Calculated properties

Q: What does r2SCAN+rVV10 give for W2SeS3 (space group R3m)?
A: The formation enthalpy is -0.84 eV atom⁻¹.

Q: What does r2SCAN meta-GGA give for Gd2SeCl4 (space group #15)?
A: The θCW is -2.0 K.